Calculated properties

C13H14Cl2CoN2 (Imm2)
functional: HSE
theoretical minimum vertical gap between the valence and conduction bands: 3.69 eV

InPd5 (C2/m)
functional: r²SCAN
volume per atom: 15.6 Å³/atom

In2Zn3O6 (P1)
functional: r²SCAN
volume per atom: 12.6 Å³/atom

ScY2P2 (P4/mbm)
functional: r²SCAN
remark: metallic, and in good metals electrons carry most of the heat
ratio of bulk modulus to shear modulus: 1.48
P-wave velocity VP: 6.24 km/s
transverse speed of sound: 3.72 km/s
average sound speed v_avg: 4.12 km/s
Debye temperature TD: 443 K
amorphous limit of the lattice thermal conductivity: 0.99 W/(m K)

In3PdLa2CaGe2 (Amm2)
functional: r²SCAN
EFG Vzz (Ca): 0.75 ×10²¹ V/m²
(Vxx − Vyy)/Vzz at the Ca site: 0.51
magnitude of CQ(Ca): 0.740 MHz
highest-frequency Ca NQR line: 0.154 MHz
EFG Vzz (La): -3.17 ×10²¹ V/m²
(Vxx − Vyy)/Vzz at the La site: 0.71

C12H14N4S2 (P-1)
functional: r2SCAN+rVV10
vibrational Helmholtz energy A_vib at 50 K: 213 meV per atom
vibrational Helmholtz energy A_vib at 100 K: 211 meV per atom
vibrational Helmholtz energy A_vib at 200 K: 206 meV per atom
vibrational Helmholtz energy A_vib at 298 K: 197 meV per atom
vibrational Helmholtz energy A_vib at 600 K: 152 meV per atom
vibrational Helmholtz energy A_vib at 1000 K: 56 meV per atom

RuKO3 (P2_1/c), (0 1 0) facet, film 8.2 angstroms in thickness
functional: WC
remark: doubtful: it includes the strain energy of another functional's geometry
surface energy γ: 0.51 J/m^2

rock salt LuS (Fm-3m)
functional: r²SCAN
remark: without LO-TO splitting
highest optical phonon frequency at Γ: 281 1/cm

Th2K2S5 (Cmce)
functional: r2SCAN+rVV10
heat of formation: -2.08 eV per atom

Ni4PdPt3 (P4/mmm)
functional: r²SCAN
heat of formation: -0.03 eV per atom

IrY8Ge3Te4 (R-3m)
functional: r2SCAN+rVV10
Drude plasma frequency: 1.62 eV
rms electron group velocity at EF: 2.50 ×10⁵ m/s
product of electrical resistivity ρ and carrier mean free path λ: 50.4 ×10⁻¹⁶ Ω m²

IrNi2 (Immm)
functional: r²SCAN
remark: metallic, and in good metals electrons carry most of the heat
ratio of bulk modulus to shear modulus: 2.13
P-wave velocity VP: 5.35 km/s
transverse speed of sound: 2.88 km/s
average sound speed v_avg: 3.21 km/s
Debye temperature TD: 418 K
amorphous limit of the lattice thermal conductivity: 1.2 W/(m K)

CsZnTiOF5 (Imma)
functional: r²SCAN
EFG Vzz (O): -0.49 ×10²¹ V/m²
(Vxx − Vyy)/Vzz at the O site: 0.22
magnitude of CQ(O): 0.303 MHz
highest-frequency O NQR line: 0.090 MHz

Ru3Ta5 (P4/mmm), (1 1 0) facet, film 4.5 angstroms in thickness
functional: GGA-PBEsol
surface energy γ: 2.61 J/m^2

ScAg2F6 (Pnnm)
functional: r²SCAN
ratio of bulk modulus to shear modulus: 3.58
P-wave velocity VP: 3.26 km/s
transverse speed of sound: 1.47 km/s
average sound speed v_avg: 1.66 km/s
Debye temperature TD: 195 K
amorphous limit of the lattice thermal conductivity: 0.54 W/(m K)

CaZr4Ru5 (P4/mmm)
functional: r²SCAN
interband imaginary permittivity ε″ at 3 eV: 20
interband imaginary permittivity ε″ at 5 eV: 12

CsCdBi (P4/nmm)
functional: HSE
density of electronic states g(E) within roughly 0.2 eV on either side of the Fermi level: 0.071 states/eV per atom

Li4TeSeS4 (C2/m)
functional: r²SCAN
harmonic mean of the directional hole effective masses: 0.972 m_e

PdSiTe2 (I-42d)
functional: HSE06+D3
theoretical minimum vertical gap between the valence and conduction bands: 0.42 eV
mass density: 6.27 g cm⁻³
decomposition energy ΔEd (compound minus competing phases): 312 meV per atom

RuNiSc6 (I4/mmm)
functional: r²SCAN
unscreened plasma energy of the conduction electrons: 2.41 eV
lowest of the three principal unscreened plasma energies: 2.09 eV
lowest plasmon frequency: 13.22 eV
solar absorptance αs (opaque): 48 %
daylight transmission at 10 nm thickness: 35 %
spectral width of the indefinite-permittivity range: 0.00 eV

copper(I) bromide (110) [F-43m] on top of Si3Ge(112) [P-4m2] [diamond structure (110)]
functional: HSE
remark: not checked against measurements
VBO (CuBr − Si3Ge): -0.64 eV
CBO (CuBr − Si3Ge): 0.70 eV

Zn2ScLa (Fm-3m)
functional: PBEsol+SOC
remark: doubtful: the average over energy may be far from the value at the Fermi level itself, and can even change the other way
density of electronic states g(E) within roughly 0.2 eV on either side of the Fermi level: 1.198 states/eV per atom

C5H7BrO2Pd (P-1)
functional: r2SCAN+rVV10
n-type DOS effective mass: 5.8 m_e
conduction-band effective DOS at room temperature: 3.5e+20 cm⁻³
energy separation to the next conduction band: 0.11 eV
hole effective mass: 3.3 m_e
valence-band density-of-states effective mass: 4.6 m_e
effective valence band density of states (300 K): 2.5e+20 cm⁻³

monoclinic Ga2O3, fluorine–tin defect pair (F_{O}–Sn_{Ga})
functional: PBE0
transition level (2+/0) above Ev: 4.19 eV

YNaSiO4 (Pnma)
functional: r2SCAN + SOC
spin-orbit-induced spin splitting in the valence band: 0.00 meV
α (VB spin splitting): 0.00 eV Å
SOC-induced conduction-band spin splitting: 0.00 meV
k-linear conduction-band spin-splitting coefficient: 0.00 eV Å

GaCdAsS (R3m), missing cadmium atom (v_{Cd}), at the chemical potential limit most favorable to the defect
functional: r2SCAN with HSE06 band edges
remark: further charges may be stable
ΔEf(q = -1) with the Fermi energy at the VBM: 2.28 eV
ΔEf(q = -2) with the Fermi energy at the VBM: 3.14 eV

Bi4SeTe5 (C2/m), (0 1 0) facet, film 4.3 angstroms in thickness
functional: HSE12
surface IP: 5.30 eV

rutile-type titanium dioxide (101) covered by rhodium(111)
functional: r2SCAN+rVV10 with HSE06 band edges
electron Schottky barrier: 0.965 eV
experiment: Rh on TiO2 (rutile): Schottky barrier for electrons = 0.6 eV (n-type, in air)

MnN (F-43m)
functional: HSE
theoretical band-gap energy: 0.00 eV

Hf2ZnGa3 (Cmmm)
functional: r²SCAN
σ_abs/V for a small spherical nanoparticle in water at λ = 400–700 nm: 11 μm²/μm³
σ_abs/V for a small spherical nanoparticle in water at λ = 700–1350 nm: 5.4 μm²/μm³

Ga12NiLa2 (P4/nbm)
functional: r²SCAN
CIELAB lightness: 81
a* value: 1
b*: -2
C*ab: 2

CrMoW6 (P4/mmm)
functional: r²SCAN
product of resistivity and electron mean free path along the least favourable axis: 9.89 ×10⁻¹⁶ Ω m²